Calculated properties

monoclinic CuCdGaS3 (No. 8), mobile electrons | r²SCAN+SOC (remark: The undoped crystal's own electrons and holes change the coefficient by 10 μV/K or more up to 10¹⁸ per cm³ at 900 K, and the second set's often at heavier doping and lower temperature too. Those values hang on the gap, and on giving electrons and holes the same relaxation time. r2SCAN usually makes a gap too narrow. HSE06 gives these bands a gap of 1.42 eV) | thermopower S with 1e+18 carriers/cm³ at 600 K -339 μV K⁻¹ | thermopower S with 1e+19 carriers/cm³ at 600 K -166 μV K⁻¹ | thermopower S with 1e+20 carriers/cm³ at 600 K -56 μV K⁻¹
trigonal ordered MoSe0.5S1.5 (No. 156), p-type conduction | r²SCAN+SOC (remark: The undoped crystal's own electrons and holes change the coefficient by 10 μV/K or more up to 10¹⁹ per cm³ at 900 K, and the second set's often at heavier doping and lower temperature too. Those values hang on the gap, and on giving electrons and holes the same relaxation time. r2SCAN usually makes a gap too narrow. HSE06 gives these bands a gap of 1.16 eV) | thermopower S with 1e+18 carriers/cm³ at 600 K 552 μV K⁻¹ | thermopower S with 1e+19 carriers/cm³ at 600 K 359 μV K⁻¹ | thermopower S with 1e+20 carriers/cm³ at 600 K 172 μV K⁻¹ | thermopower S with 1e+21 carriers/cm³ at 600 K 60 μV K⁻¹